AuSe [C2/c] by r2SCAN → Vzz(Se) 13.0 ×10²¹ V/m², EFG asymmetry parameter η at the Se site 0.15
AgPbInCl₆ [P-31c] by r2SCAN+rVV10 → Vzz(Ag) 1.29 ×10²¹ V/m², EFG asymmetry parameter η at the Ag site 0.00, Vzz(Pb) 1.70 ×10²¹ V/m², EFG asymmetry parameter η at the Pb site 0.00, Vzz(In) 0.043 ×10²¹ V/m², EFG asymmetry parameter η at the In site 0.00
Ti₂PdPtCu₂Ga₂ [P-4m2] by r2SCAN → Vzz(Ti) -0.90 ×10²¹ V/m², EFG asymmetry parameter η at the Ti site 0.95, magnitude of the Ti quadrupole coupling constant 5.40 MHz, max. NQR freq. (Ti) 1.04 MHz, Vzz(Pd) 0.23 ×10²¹ V/m², EFG asymmetry parameter η at the Pd site 0.00
Mg₂Ni₃Ge [P6₃/mmc] by r2SCAN → Vzz(Mg) -0.95 ×10²¹ V/m², EFG asymmetry parameter η at the Mg site 0.00, magnitude of the Mg quadrupole coupling constant 4.57 MHz, max. NQR freq. (Mg) 1.37 MHz, Vzz(Ni) -2.38 ×10²¹ V/m², EFG asymmetry parameter η at the Ni site 0.70
UBr2F2 [C2/m] by r2SCAN+rVV10 → Vzz(F) 3.49 ×10²¹ V/m², EFG asymmetry parameter η at the F site 0.09
DyPdIn [P-62m] by r2SCAN → Vzz(In) -5.98 ×10²¹ V/m², EFG asymmetry parameter η at the In site 0.45, magnitude of the In quadrupole coupling constant 112 MHz, max. NQR freq. (In) 18.3 MHz
YFeRu [Imma] by r2SCAN → Vzz(Y) -1.07 ×10²¹ V/m², EFG asymmetry parameter η at the Y site 0.16, Vzz(Fe) -4.18 ×10²¹ V/m², EFG asymmetry parameter η at the Fe site 0.27, Vzz(Ru) -6.39 ×10²¹ V/m², EFG asymmetry parameter η at the Ru site 0.03
LiSr2TcN4 [P21/m] by r2SCAN → Vzz(Li) 0.056 ×10²¹ V/m², EFG asymmetry parameter η at the Li site 0.29, magnitude of the Li quadrupole coupling constant 0.054 MHz, max. NQR freq. (Li) 0.028 MHz, Vzz(Tc) -3.05 ×10²¹ V/m², EFG asymmetry parameter η at the Tc site 0.84
C₉H₁₁AlO₂S [P-1] by r2SCAN+rVV10 → Vzz(Al) -7.37 ×10²¹ V/m², EFG asymmetry parameter η at the Al site 0.51, magnitude of the Al quadrupole coupling constant 26.1 MHz, max. NQR freq. (Al) 7.50 MHz, Vzz(S) -20.6 ×10²¹ V/m², EFG asymmetry parameter η at the S site 0.93
ZrRe2 [P63/mmc] by r2SCAN → Vzz(Zr) -0.81 ×10²¹ V/m², EFG asymmetry parameter η at the Zr site 0.00, magnitude of the Zr quadrupole coupling constant 3.44 MHz, max. NQR freq. (Zr) 1.03 MHz
EuIr₂Si₂ [I4/mmm] by r2SCAN → Vzz(Eu) -10.2 ×10²¹ V/m², EFG asymmetry parameter η at the Eu site 0.00, magnitude of the Eu quadrupole coupling constant 222 MHz, max. NQR freq. (Eu) 66.7 MHz, Vzz(Si) 1.38 ×10²¹ V/m², EFG asymmetry parameter η at the Si site 0.01
HoZnPO [R-3m] by r2SCAN → Vzz(O) -1.93 ×10²¹ V/m², EFG asymmetry parameter η at the O site 0.00, magnitude of the O quadrupole coupling constant 1.20 MHz, max. NQR freq. (O) 0.359 MHz
IrBr2Cl [C2/m] by r2SCAN+rVV10 → Vzz(Br) -47.7 ×10²¹ V/m², EFG asymmetry parameter η at the Br site 0.33, magnitude of the Br quadrupole coupling constant 356 MHz, max. NQR freq. (Br) 181 MHz, Vzz(Cl) -21.0 ×10²¹ V/m², EFG asymmetry parameter η at the Cl site 0.43
ScPt₆Zn₅ [Cmmm] by r2SCAN → Vzz(Sc) -2.18 ×10²¹ V/m², EFG asymmetry parameter η at the Sc site 0.15, magnitude of the Sc quadrupole coupling constant 11.6 MHz, max. NQR freq. (Sc) 2.48 MHz
Mn₃Pd₂Au [P4/mmm] by r2SCAN → Vzz(Pd) 4.27 ×10²¹ V/m², EFG asymmetry parameter η at the Pd site 0.00, magnitude of the Pd quadrupole coupling constant 68.2 MHz, max. NQR freq. (Pd) 20.5 MHz
YRhIn₄Ga [P4/mmm] by r2SCAN → Vzz(Y) -1.00 ×10²¹ V/m², EFG asymmetry parameter η at the Y site 0.00, Vzz(In) 19.7 ×10²¹ V/m², EFG asymmetry parameter η at the In site 0.55, magnitude of the In quadrupole coupling constant 369 MHz, max. NQR freq. (In) 59.9 MHz
Cs₂AgCaF₆ [P4/mmm] by r2SCAN → Vzz(Ca) 1.49 ×10²¹ V/m², EFG asymmetry parameter η at the Ca site 0.00, magnitude of the Ca quadrupole coupling constant 1.47 MHz, max. NQR freq. (Ca) 0.315 MHz
Ni₂SiP [P2₁/c] by r2SCAN → Vzz(Si) 2.38 ×10²¹ V/m², EFG asymmetry parameter η at the Si site 0.83, Vzz(P) -3.72 ×10²¹ V/m², EFG asymmetry parameter η at the P site 0.73
RbTl(SO₄)₂ [R32] by r2SCAN → Vzz(Rb) 4.33 ×10²¹ V/m², EFG asymmetry parameter η at the Rb site 0.00, magnitude of the Rb quadrupole coupling constant 14.0 MHz, max. NQR freq. (Rb) 6.99 MHz, Vzz(Tl) -11.6 ×10²¹ V/m², EFG asymmetry parameter η at the Tl site 0.00
HfTiBiP [P-3m1] by r2SCAN → Vzz(Hf) -3.01 ×10²¹ V/m², EFG asymmetry parameter η at the Hf site 0.00, magnitude of the Hf quadrupole coupling constant 245 MHz, max. NQR freq. (Hf) 52.5 MHz, Vzz(Ti) -0.40 ×10²¹ V/m², EFG asymmetry parameter η at the Ti site 0.00
SrCa₄Cu₂N₄ [P4/ncc] by r2SCAN → Vzz(Sr) 16.8 ×10²¹ V/m², EFG asymmetry parameter η at the Sr site 0.00, magnitude of the Sr quadrupole coupling constant 124 MHz, max. NQR freq. (Sr) 20.7 MHz, Vzz(Ca) -4.79 ×10²¹ V/m², EFG asymmetry parameter η at the Ca site 0.39
V3Mn8Ga [P3m1] by r2SCAN → Vzz(Ga) -3.33 ×10²¹ V/m², EFG asymmetry parameter η at the Ga site 0.00, magnitude of the Ga quadrupole coupling constant 13.8 MHz, max. NQR freq. (Ga) 6.89 MHz
MgAg₄Ga₂ [I4/mmm] by r2SCAN → Vzz(Mg) 0.26 ×10²¹ V/m², EFG asymmetry parameter η at the Mg site 0.04, magnitude of the Mg quadrupole coupling constant 1.25 MHz, max. NQR freq. (Mg) 0.373 MHz, Vzz(Ag) 5.35 ×10²¹ V/m², EFG asymmetry parameter η at the Ag site 0.06
Y₄SiTe₂Se [P2/m] by r2SCAN+rVV10 → Vzz(Si) 0.27 ×10²¹ V/m², EFG asymmetry parameter η at the Si site 0.32, Vzz(Se) -1.52 ×10²¹ V/m², EFG asymmetry parameter η at the Se site 0.64